derived from r²SCAN and from the RPA on formation and cohesion (on r²SCAN's orbitals) predicts that Ti2ZnN (space group P63/mmc) has a formation energy difference (RPA − DFT) of 0.108 eV/atom.